| Crystal | Space group | Method | C$_{abs}$/V of a small sphere in water (400–700 nm) [μm²/μm³] | C$_{abs}$/V of a small sphere in water (700–1350 nm) [μm²/μm³] |
|---|---|---|---|---|
| orthorhombic Ga$_2$CaBa | Pnma | r2SCAN | 25 | 5.2 |
| orthorhombic Ir$_2$Rh$_3$Ba$_2$B$_4$ | Fmmm | r2SCAN | 16 | 5.3 |
| Ir2Zn2B | Cmcm | r2SCAN | 13 | 6.8 |
| hexagonal Al$_{13}$Au$_9$Ba$_4$ | P$\bar{6}$m2 | r2SCAN | 21 | 4.9 |
| LaCuZn | Pmma | r2SCAN | 28 | 3.5 |
| IrZn3 | I4/mmm | r2SCAN | 14 | 6.9 |
| orthorhombic Ru$_6$Sc$_5$Si | Immm | r2SCAN | 14 | 7.8 |
| monoclinic La$_6$AsSe$_2$S$_3$ | C2/m | r2SCAN+rVV10 | 22 | 26 |
| tetragonal PtIr$_6$Rh | P4/mmm | r2SCAN | 6.9 | 1.7 |
| rhombohedral PtPd$_2$Mg$_4$ | R$\bar{3}$m | r2SCAN | 26 | 3.6 |
| Ti5AlSb2 | I4/mcm | r2SCAN | 16 | 6.0 |
| cubic Rh$_5$NiS$_8$ | F$\bar{4}$3m | r2SCAN | 14 | 7.9 |
| La4PtAl12 | Im-3m | r2SCAN | 12 | 4.3 |
| cubic Pd$_6$AgYO$_8$ | Pm$\bar{3}$ | r2SCAN | 17 | 4.8 |
| tetragonal RuLa$_2$ | P4$_2$/mnm | r2SCAN | 14 | 4.1 |
| Zr4Ge2CN | P-3m1 | r2SCAN | 14 | 6.5 |
| CuAu3In | Pmmn | r2SCAN | 24 | 2.3 |
| hexagonal In$_3$CuPt$_2$Sc$_3$ | P$\bar{6}$2m | r2SCAN | 16 | 3.7 |
| orthorhombic CoHfLa$_2$ | Pnma | r2SCAN | 13 | 3.9 |
| tetragonal Ga$_4$Pd | P$\bar{4}$2$_1$c | r2SCAN | 8.6 | 2.2 |
| tetragonal In$_2$Pd$_9$Y | P4/mmm | r2SCAN | 15 | 5.3 |
| tetragonal Cu$_6$SrSi$_2$ | P4/mmm | r2SCAN | 21 | 5.9 |
| monoclinic Zn$_3$Cu$_4$Sc$_2$ | C2/m | r2SCAN | 23 | 5.0 |
| monoclinic Sc$_6$Ge$_2$PS$_3$ | C2/m | r2SCAN | 17 | 6.7 |